Experimentally, WSe2 (P63/mmc) has a Young's modulus of 258.6 GPa (monolayer) and a bulk modulus of 72 GPa. Experimentally, WSe2 (hexagonal, P63/mmc) has a density of 9.2 g/cm³ (298 K). r2SCAN+rVV10 predicts that 3R-tungsten(IV) selenide has a shear modulus of 36.2 GPa, a Young's modulus (Y) of 87.9 GPa, a Poisson ratio of 0.22, a ρ_calc of 9.13 g/cc, a B of 37.4 GPa and a universal elastic anisotropy (A_U) of 5.2. r²SCAN gives Ni₃In₂SbO₈ [R3̄m] a shear modulus of 44 GPa and a Young's modulus (Y) of 120 GPa. r²SCAN gives GdPtSn [Pnma] a shear modulus of 44.4 GPa, a Young's modulus (Y) of 118 GPa, a Poisson ratio of 0.33, a ρ_calc of 11.7 g/cc, a B of 114 GPa and a universal elastic anisotropy (A_U) of 0.37. r2SCAN+rVV10 predicts that La4N2Se3 [C2/c] has a shear modulus of 33.5 GPa, a Young's modulus (Y) of 86.3 GPa, a Poisson ratio of 0.29, a ρ_calc of 6.01 g/cc, a B of 66.5 GPa and a universal elastic anisotropy (A_U) of 0.45. r2SCAN+rVV10 gives SrPtSb2 [Cmcm] a shear modulus of 23 GPa and a Young's modulus (Y) of 62 GPa. r²SCAN predicts that Ni₈RuS₈ [Fm3̄m] has a shear modulus of 64.1 GPa, a Young's modulus (Y) of 167 GPa, a Poisson ratio of 0.30, a ρ_calc of 5.59 g/cc, a B of 138 GPa and a universal elastic anisotropy (A_U) of 0.11. In the lab, Pb5V3O12Cl (P63/m) shows a density of 6.88 g/cm³ (vanadinite, from specific gravity). r²SCAN predicts that Pb₅V₃O₁₂Cl [P6₃/m] has a shear modulus of 23.6 GPa, a Young's modulus (Y) of 60.9 GPa, a Poisson ratio of 0.29, a ρ_calc of 6.86 g/cc, a B of 46.7 GPa and a universal elastic anisotropy (A_U) of 0.23. r²SCAN predicts that FePt₂Cu [P4/mmm] has a shear modulus of 88 GPa and a Young's modulus (Y) of 232 GPa. r²SCAN gives Zr₁₂CuAl₃ [P4/mmm] a shear modulus of 48.5 GPa, a Young's modulus (Y) of 125 GPa, a Poisson ratio of 0.29, a ρ_calc of 6.21 g/cc, a B of 101 GPa and a universal elastic anisotropy (A_U) of 0.36. r²SCAN predicts that Mg2Au3In [P4/mmm] has a shear modulus of 11.8 GPa, a Young's modulus (Y) of 33.9 GPa, a Poisson ratio of 0.43, a ρ_calc of 11.3 g/cc, a B of 86.3 GPa and a universal elastic anisotropy (A_U) of 1.5. r²SCAN predicts that Y2Pd4GaSi3 [P-4m2] has a shear modulus of 46.7 GPa, a Young's modulus (Y) of 126 GPa, a Poisson ratio of 0.35, a ρ_calc of 7.25 g/cc, a B of 137 GPa and a universal elastic anisotropy (A_U) of 0.31. r²SCAN gives CuGa₅S₈ [P4̄2m] a shear modulus of 32 GPa and a Young's modulus (Y) of 80 GPa. r²SCAN predicts that ordered Ba₀.₅Ca₀.₅O₂ [C2/m] has a shear modulus of 40 GPa and a Young's modulus (Y) of 101 GPa. r2SCAN+rVV10 gives MnZrS₄ [P2/m] a shear modulus of 24.4 GPa, a Young's modulus (Y) of 60.0 GPa, a Poisson ratio of 0.23, a ρ_calc of 3.72 g/cc, a B of 29.2 GPa and a universal elastic anisotropy (A_U) of 4.8. Experimentally, ZnTe (F-43m) has a shear modulus of 23.5 GPa and a Young's modulus of 60 GPa (polycrystal, 298 K). r²SCAN predicts that zinc-blende ZnTe has a shear modulus of 25 GPa and a Young's modulus (Y) of 65 GPa. r²SCAN predicts that SnGe [F-43m] has a shear modulus of 36 GPa and a Young's modulus (Y) of 89 GPa. r²SCAN gives Re₄OsC [R3̄m] a shear modulus of 185 GPa and a Young's modulus (Y) of 481 GPa. r2SCAN+rVV10 gives terbium tritelluride [Cmcm] a shear modulus of 25.2 GPa, a Young's modulus (Y) of 64.0 GPa, a Poisson ratio of 0.27, a ρ_calc of 7.51 g/cc, a B of 41.7 GPa and a universal elastic anisotropy (A_U) of 2.0. r²SCAN predicts that Na₂CuAs [Cmcm] has a shear modulus of 21.1 GPa, a Young's modulus (Y) of 52.5 GPa, a Poisson ratio of 0.24, a ρ_calc of 3.70 g/cc, a B of 34.0 GPa and a universal elastic anisotropy (A_U) of 1.5. r²SCAN predicts that Pt7Ag [Fm-3m] has a shear modulus of 71.1 GPa, a Young's modulus (Y) of 195 GPa, a Poisson ratio of 0.37, a ρ_calc of 19.8 g/cc, a B of 249 GPa and a universal elastic anisotropy (A_U) of 0.26. r2SCAN+rVV10 gives BiGeTe3 [R-3] a shear modulus of 14 GPa and a Young's modulus (Y) of 35 GPa. r²SCAN predicts that LaScIn₆ [P4/mmm] has a shear modulus of 27.9 GPa, a Young's modulus (Y) of 72.4 GPa, a Poisson ratio of 0.30, a ρ_calc of 7.28 g/cc, a B of 59.0 GPa and a universal elastic anisotropy (A_U) of 0.03. r2SCAN+rVV10 gives Cs8Pb3Sn2S4 [P1] a shear modulus of 5 GPa and a Young's modulus (Y) of 13 GPa. r²SCAN predicts that CaPd₃Si₂ [C2/m] has a shear modulus of 52 GPa and a Young's modulus (Y) of 137 GPa. r²SCAN gives TaNbGaC [P6₃mc] a shear modulus of 118 GPa, a Young's modulus (Y) of 296 GPa, a Poisson ratio of 0.25, a ρ_calc of 10.3 g/cc, a B of 199 GPa and a universal elastic anisotropy (A_U) of 0.30. r²SCAN predicts that HP-KB3O5 [C2/c] has a shear modulus of 51.7 GPa, a Young's modulus (Y) of 122 GPa, a Poisson ratio of 0.18, a ρ_calc of 2.71 g/cc, a B of 47.6 GPa and a universal elastic anisotropy (A_U) of 3.7. r²SCAN gives HfCoRuAl [F4̄3m] a shear modulus of 120 GPa, a Young's modulus (Y) of 300 GPa, a Poisson ratio of 0.25, a ρ_calc of 10.6 g/cc, a B of 204 GPa and a universal elastic anisotropy (A_U) of 0.01. r2SCAN+rVV10 predicts that NiAl31Bi16Sb16 [C2] has a shear modulus of 28 GPa and a Young's modulus (Y) of 71 GPa. r²SCAN predicts that Y₅Zn₂Al [I4/mcm] has a shear modulus of 23.2 GPa, a Young's modulus (Y) of 61.0 GPa, a Poisson ratio of 0.32, a ρ_calc of 4.81 g/cc, a B of 54.9 GPa and a universal elastic anisotropy (A_U) of 0.64. r²SCAN gives cadmium metaarsenate [P3̄1m] a shear modulus of 70 GPa and a Young's modulus (Y) of 181 GPa. r2SCAN+rVV10 gives C6H16Cl6N4O4Re [P-1] a shear modulus of 7.9 GPa, a Young's modulus (Y) of 20.7 GPa, a Poisson ratio of 0.31, a ρ_calc of 2.38 g/cc, a B of 17.3 GPa and a universal elastic anisotropy (A_U) of 3.0. r2SCAN+rVV10 gives LiH2F3 [Pnma] a shear modulus of 19.0 GPa, a Young's modulus (Y) of 48.6 GPa, a Poisson ratio of 0.28, a ρ_calc of 2.30 g/cc, a B of 36.6 GPa and a universal elastic anisotropy (A_U) of 1.8.